Computed values

compound & space group & theory & result \\
\hline
Cs2Zn3N2S & P-1 & DFT-r2SCAN & cell volume 402.6 Å³; number of formula units Z 2 \\
CoGe2Hf & P4/nmm & vdW-DF2 & unit cell volume 137.9 Å³; number of formula units Z 2; volume per atom 17.23 Å³ \\
3R-niobium diselenide & - & HSE06+D3(BJ) & conventional cell volume (hexagonal axes) 181.9 Å³; number of formula units Z 3 \\
Al4C2Si & P3 & DFT-r2SCAN & unit-cell volume (Z = 9) 844.2 Å³; volume per atom 13.40 Å³ \\
In2PAs & P3m1 & LAK & unit cell volume 113.4 Å³; number of formula units Z 1; volume per atom 28.35 Å³ \\
Co2FeNi3 & P4mm & EAM (force field) & volume of the conventional unit cell 66.55 Å³; number of formula units Z 1 \\
ilmenite-type LiNbO3 & R-3 & DFT-r2SCAN & unit cell volume (hexagonal axes, 30 atoms) 334.2 Å³; volume per atom 11.14 Å³ \\
InSb2 & P6/mmm & r²SCAN+rVV10 & cell volume 82.56 Å³; number of atoms in the cell 3 \\
Br6Hg3Se2Zr & P2_1/c & r²SCAN+rVV10 & unit cell volume 713.0 Å³; number of formula units Z 2; volume per atom 29.71 Å³ \\
PbSiO3 & P2/c & revPBE+D3 & cell volume V (60 atoms) 898.2 Å³ \\
Al3Co3MnNi & R-3m & DFT-PBE & unit cell volume (hexagonal axes, Z = 3) 282.0 Å³ \\
In3PAs2 & Imm2 & GFN1-xTB (tight binding) & conventional cell volume 330.1 Å³; number of atoms in the cell 12; volume per atom 27.51 Å³ \\
9R-ZnS & R3m & MACE-MPA-0 (machine-learned potential) & unit cell volume (hexagonal axes, 18 atoms) 364.5 Å³ \\
PtTa & Pmma & r²SCAN+rVV10 & unit cell volume 64.12 Å³; number of atoms in the cell 4 \\
CdCN2 & R-3m & PET-OMAD-S (machine-learned potential) & cell volume (hexagonal axes) 156.6 Å³; number of atoms in the cell 12; volume per atom 13.05 Å³ \\
MgMnV2O6 & Cm & r²SCAN+U & conventional cell volume (20 atoms) 287.4 Å³ \\